Simulation summary

Ge2B2O5 (P1)
functional: r2SCAN
high-frequency dielectric constant ε_∞: 3.65
lattice contribution to the permittivity ε_latt: 6.47
refractive index n: 1.91
double refraction: 0.046
reflectance R (hν < E_g): 0.098
electronic polarizability: 12.3 Å³ per formula unit

La11Pd4Zn9 (Cmmm)
functional: r2SCAN
avg. Bader charge (La): 1.19 e
avg. Bader charge (Pd): -1.28 e
avg. Bader charge (Zn): -0.89 e

ScNiCoIn (F-43m)
functional: RPA@PBEsol
remark: doubtful: it includes the strain energy of another functional's geometry
E_f: -0.3 eV per atom

NbWRuCu5 (Pmm2)
functional: PBEsol
E_f: 0.3 eV per atom

Ti4C3S (P63/mmc)
functional: PBEsol
bulk modulus K: 225 GPa

PdGaTeO6 (C2/c)
functional: r2SCAN
√⟨u²⟩ per Cartesian component for Pd at 0 K: 0.031 Å
√⟨u²⟩ per Cartesian component for Ga at 0 K: 0.037 Å
√⟨u²⟩ per Cartesian component for Te at 0 K: 0.028 Å
√⟨u²⟩ per Cartesian component for O at 0 K: 0.052 Å

KHgCoCl5 (C2/c)
functional: r2SCAN+U+rVV10
magnetic moment per atom: 0.0 μB per atom

Cs6ZnCoO5 (Cm)
functional: r2SCAN+U+rVV10
E_f: -1.4 eV per atom

In2Si2S3O3 (P1), +1% uniaxial strain along [001]
functional: r2SCAN
lowest optical phonon frequency at Γ (imaginary shown as negative): 62.71 cm⁻¹

Ni2PtSe4 (Fd-3m)
functional: r2SCAN
unscreened free-electron (Drude) plasma energy: 3.86 eV
lowest bulk plasmon energy: 20.27 eV
−ε′/ε″ (633 nm): 0.34
solar absorptivity of the opaque material: 41 %
visible light transmission (VLT) through a 10 nm film: 32 %
average interband ε₂ between 800 and 2500 nm: 39

K2UO4 (I4/mmm)
functional: PBEsol
lowest optical phonon frequency at Γ (imaginary shown as negative): 92.00 cm⁻¹
average high-frequency dielectric constant: 3.847
orientationally averaged refractive index in the long-wavelength limit: 1.961
optical anisotropy Δn (n_e − n_o): -0.277

α-AlF3, mobile holes (h⁺)
functional: HSE06 + SOC
remark: The holes are so heavy that they may hop rather than move in bands, which the calculation assumes
peak τ-scaled power factor σS²/τ at 300 K: 27 ×10¹⁰ W/(m K² s)
peak τ-scaled power factor σS²/τ at 600 K: 43 ×10¹⁰ W/(m K² s)
peak τ-scaled power factor σS²/τ at 900 K: 47 ×10¹⁰ W/(m K² s)